Calculated properties

CsCrF₄ [P6̄2m]; r2SCAN+U (remark: has imaginary modes); lowest phonon frequency ω_min (imaginary shown as negative) -22 cm-1; highest lattice vibrational frequency 642 cm-1; zone-center wavenumber νLO of the highest longitudinal mode 642 cm-1
Zr₅CuIn₃ [P6̄2m]; r2SCAN meta-GGA (remark: has imaginary modes); lowest phonon frequency ω_min (imaginary shown as negative) -54 cm-1; highest lattice vibrational frequency 203 cm-1
Ba₃TiTa₂O₉ [P1̄]; r2SCAN+U (remark: has imaginary modes); lowest phonon frequency ω_min (imaginary shown as negative) -104 cm-1
CaBi₃O₆ [R3̄]; r2SCAN meta-GGA (remark: has imaginary modes); lowest phonon frequency ω_min (imaginary shown as negative) -106 cm-1